Simulation summary

## hexagonal ZrWGe2 in No. 187
PET-OMat-S (machine-learned potential) results
volume of the unit cell (4 atoms): 75.24 Å³

## tetragonal PdMn8 in No. 139
hybrid DFT (HSE06) results
volume of the unit cell (18 atoms): 194.5 Å³

## trigonal Ge2S3Te in No. 156
r2SCAN+rVV10 results
volume of the unit cell: 130.6 Å³
number of atoms in the cell: 6
volume per atom: 21.77 Å³

## trigonal FeSnN2 in No. 156
rev-vdW-DF2 results
volume of the unit cell: 52.56 Å³
number of atoms in the cell: 4

## trigonal LiGeBiTe3 in No. 156
MS2 results
volume of the unit cell: 165.8 Å³
number of atoms in the cell: 6

## La8Co3Ir in Cm
DFT (r2SCAN) results
volume of the unit cell: 807.1 Å³
number of formula units Z: 2
volume per atom: 33.63 Å³

## tetragonal copper(I) fluoride (CuF) in No. 139
DFT-PBEsol results
volume of the unit cell: 92.76 Å³
number of atoms in the cell: 8
volume per atom: 11.60 Å³

## monoclinic Ga2Ti2O7 in No. 14
DFT (r2SCAN) results
volume of the unit cell: 275.9 Å³
number of formula units Z: 2